DFT results

AlGa$_2$InSb$_2$As$_2$ [Amm2] by SCAN (remark: doubtful: it includes the strain energy of another functional's geometry) -> alloy formation enthalpy from the Amm2 parent compounds InGa$_2$AlSb$_4$ and InGa$_2$AlAs$_4$ 31.78 meV atom⁻¹